Formula & Space group & Case & Functional & Energy difference ΔE with respect to the unstrained lattice [meV/atom] & avg. in-plane stress (+ = tension) [GPa] \\
\hline
ZnO & - & -2.4% equibiaxial strain in (0001), other strain components zero & PBE & 14.28 & -7.830 \\
Ge9Si & I-4m2 & +2.4% biaxial strain in the (001) plane, other dimensions held & PBEsol & 11.66 & 3.469 \\